Calculated properties

formula & space group & case & functional & remark & result \\
\hline
Hf2PdZn16 & R3m & - & r²SCAN & - & electronic density of states N(EF) with SO coupling 0.27 per eV per atom \\
CdCu2SiS2Se2 & No. 42 & - & GGA-PBEsol & doubtful & average electronic part of the relative permittivity 9.078; mean long-wavelength refractive index 3.013 \\
Ca3Te2Se & No. 164 & - & r2SCAN+rVV10 & - & B/G ratio 1.50; vl 4.49 km/s; transverse sound velocity 2.67 km/s; average sound velocity 2.96 km/s; Debye temperature (ΘD) 284 K; minimum lattice thermal conductivity 0.57 W/(m K) \\
Cu2FeInS4 & I-42m & - & r²SCAN & - & B/G ratio 2.97; vl 5.06 km/s; transverse sound velocity 2.44 km/s; average sound velocity 2.74 km/s; Debye temperature (ΘD) 302 K; minimum lattice thermal conductivity 0.76 W/(m K) \\
Cu2BaO3 & No. 65 & - & GGA-PBEsol & - & modulus of rigidity (Hill average) 43.36 GPa; Hill Young's modulus EH 113.1 GPa; isotropic Poisson ratio (VRH) 0.305; polycrystalline P-wave velocity 5.110 km/s; transverse acoustic velocity vT in polycrystalline form 2.709 km/s; Debye temperature derived from elastic moduli 368.5 K \\
calcium zinc oxysulfide & No. 36 & - & r²SCAN & - & phonon contribution to the Helmholtz free energy (T = 50 K) 47 meV per atom; phonon contribution to the Helmholtz free energy (T = 100 K) 45 meV per atom; phonon contribution to the Helmholtz free energy (T = 200 K) 32 meV per atom; phonon contribution to the Helmholtz free energy (T = 298 K) 10 meV per atom; phonon contribution to the Helmholtz free energy (T = 600 K) -97 meV per atom; phonon contribution to the Helmholtz free energy (T = 1000 K) -298 meV per atom \\
In4Se3S & No. 156 & neutral H interstitial defect, 32-atom cell & HSEsol & - & theoretical largest gap near EF 0.867 eV; theoretical E_LUMO − E_HOMO 0.000 eV \\
SrMo2O4 & I41/amd & u: 4.0, double counting: following, bands: r2scan, kelvin: 600 & r2SCAN+DMFT at 600 K with U = 4 eV & - & spectral weight on magnetic ions normalised to the total at the poorer edge of the DMFT energy gap, assigned 0 if there is no gap or a broad band sets it 82 % \\